DFT results

Within vdW-DF2, 2H-VTe2 is found to have a volume of the unit cell (6 atoms) of 179.2 Å³ and a volume per atom of 29.87 Å³. CdMnS2 (space group #156) was studied in PBE, where its volume of the unit cell (8 atoms) equals 192.7 Å³.